atokite (Pd3Sn) was studied in r²SCAN, where its cell volume V equals 64.36 Å³, its number of formula units Z equals 1 and its volume per atom equals 16.09 Å³.